crystal & symmetry & theory & result \\
\hline
Ni3Pt5Si8Ge8 & I4/mmm & r2SCAN meta-GGA & unit cell volume (Z = 2) 768.9 Å³; volume per atom 16.02 Å³ \\
calcium selenide & P63/mmc & TM & unit cell volume 104.7 Å³; number of atoms in the cell 4 \\
Sr5Sb3Br & P63/mcm & r2SCAN+rVV10 & volume of the conventional unit cell (Z = 2) 600.5 Å³; volume per atom 33.36 Å³ \\
La2InNiB2N2 & P-4m2 & HISS+SOC & unit cell volume (8 atoms) 115.2 Å³ \\
In5P2Sb3 & I-4m2 & PET-MAD-S 1.6 (machine-learned potential) & conventional cell volume 619.8 Å³; number of formula units Z 2; volume per atom 30.99 Å³ \\
MoReO4F2 & P4/mmm & r2SCAN+rVV10 & unit cell volume (8 atoms) 112.9 Å³ \\
SiGe & P3m1 & PET-MAD-S 1.6 (machine-learned potential) & cell volume 171.6 Å³; number of atoms in the cell 8 \\
CsRbSnBrCl5 & Imm2 & DFT (PBE) & conventional cell volume 607.1 Å³; number of atoms in the cell 18 \\
TaNbP2 & Imm2 & MACE-MPA-0 (machine-learned potential) & conventional cell volume 123.9 Å³; number of formula units Z 2 \\
ScInPbCl6 & P312 & r2SCAN meta-GGA & unit cell volume (9 atoms) 287.1 Å³ \\
indium monosulfide & R-3m & PBEsol+D3 & conventional cell volume (hexagonal axes, Z = 6) 301.8 Å³ \\
Li2CrO3 & Fddd & r2SCAN+U & volume of the unit cell (96 atoms) 800.6 Å³ \\
Gd5Bi3O12 & Im-3m & r2SCAN meta-GGA & cell volume 1310 Å³; number of formula units Z 4 \\
Cs2SbBr6 & Fm-3m & HSEsol & cell volume V 1258 Å³; number of atoms in the cell 36 \\
CaGa2Te4 & I-4 & r2SCAN+rVV10 & volume of the conventional unit cell (Z = 2) 459.2 Å³ \\
Ba3SrNb2O9 & P-3m1 & DFT (PBEsol) & cell volume (Z = 1) 232.3 Å³ \\